Ga₆P₂AsSb₃ (Pmm2) was studied in r²SCAN, where its unit cell volume (Z = 1) equals 297.0 Å³ and its volume per atom equals 24.75 Å³.
Within PBE, CrGa₂B₂ (Imm2) is found to have a unit cell volume of 118.8 Å³ and a number of atoms in the cell of 10.
Cs2S2O5 (P21/m) was studied in r²SCAN+rVV10, where its unit cell volume (Z = 2) equals 353.0 Å³.
Within r²SCAN, Ti2Nb4Mo8AlAg (C2/m) is found to have a unit cell volume of 518.5 Å³ and a number of formula units Z of 2.
Sc₃CuAl₂ (P4/mmm) was studied in HSE12s, where its unit cell volume equals 113.1 Å³ and its number of atoms in the cell equals 6.
Within PBEsol, Ti3TaNb2Ge4 (Amm2) is found to have a unit cell volume (20 atoms) of 318.9 Å³.
Sc4InAlN6 (Cm) was studied in PET-OMAD-S (machine-learned potential), where its unit cell volume (24 atoms) equals 262.3 Å³ and its volume per atom equals 10.93 Å³.
Within r²SCAN, Y₂CoIrZn (Imm2) is found to have a unit cell volume of 193.3 Å³, a number of atoms in the cell of 10 and a volume per atom of 19.33 Å³.
2H-AlP was studied in PBEsol, where its unit cell volume (Z = 2) equals 81.87 Å³ and its volume per atom equals 20.47 Å³.
NaBeAs (P6₃/mmc) was studied in PET-MAD-S 1.6 (machine-learned potential), where its unit cell volume (6 atoms) equals 112.3 Å³ and its volume per atom equals 18.72 Å³.
Within PBEsol, tetragonal double perovskite Sr₂ZnWO₆ is found to have a unit cell volume (Z = 2) of 246.8 Å³.
ScVAlAs (Pm) was studied in PET-MAD-S 1.6 (machine-learned potential), where its unit cell volume (8 atoms) equals 133.2 Å³.
MgZn₂P₂ (P3̄m1) was studied in PBEsol+D3(BJ), where its unit cell volume equals 81.63 Å³ and its number of formula units Z equals 1.
Within r²SCAN+rVV10, Eu₂BiO (I4/mcm) is found to have a unit cell volume (Z = 4) of 418.1 Å³.
Within SevenNet-0 (machine-learned potential), RuCoNi₂Al₄ (R3̄m) is found to have a unit cell volume (hexagonal axes) of 297.8 Å³ and a number of formula units Z of 3.
Within PBE, Sc₂GaAlO₆ (R3) is found to have a unit cell volume (hexagonal axes) of 316.0 Å³ and a number of atoms in the cell of 30.